Simulation summary

Within LDA, Cu2Pt3Ba in P6/mmm is found to have an E_f of -0.47 eV atom⁻¹.
Within r²SCAN, AlPdSc4 in F-43m is found to have an E_f of -0.51 eV atom⁻¹.
Within SCAN, Zr2CrAu in P4/mmm (remark: doubtful: it includes the strain energy of another functional's geometry) is found to have an E_f of -0.28 eV atom⁻¹.
In2Ba3O5Se in P4/mmm was studied in revTPSS (remark: doubtful: it includes the strain energy of another functional's geometry), where its E_f equals -2.13 eV atom⁻¹.
Within PBEsol, Zn2Cd3SeTe4 in I-4m2 is found to have an E_f of -0.41 eV atom⁻¹.
Within r²SCAN, Ni2ZrTe3 in C2/m is found to have an E_f of -0.56 eV atom⁻¹.
Within HSEsol, iridarsenite (iridium diarsenide) is found to have an E_f of -0.69 eV atom⁻¹.
Within r²SCAN, CrInCl6 in C2 is found to have an E_f of -1.46 eV atom⁻¹.
Hg3Mg3S4Se2 in P3m1 was studied in PET-OMAD-S+D3(BJ) (machine-learned potential), where its E_f equals -0.81 eV atom⁻¹.
ZnPb4S2Se3 in R-3m was studied in HSE06, where its E_f equals -0.55 eV atom⁻¹.
InPd5Zr4 in P4/mmm was studied in HSE06, where its E_f equals -0.71 eV atom⁻¹.
In2AgNi2 in P3m1 was studied in MACE-MPA-0 (machine-learned potential), where its E_f equals -0.07 eV atom⁻¹.
Nb2Te5 in C2/m was studied in r²SCAN+rVV10, where its E_f equals -0.47 eV atom⁻¹.
Within rVV10, FeSb2O4 in P4_2/mbc is found to have an E_f of -1.31 eV atom⁻¹.
Ti4Sc2O11 in Cc was studied in r²SCAN, where its E_f equals -3.43 eV atom⁻¹.
Within r²SCAN+U, LiInMo3O8 in P3m1 is found to have an E_f of -1.99 eV atom⁻¹.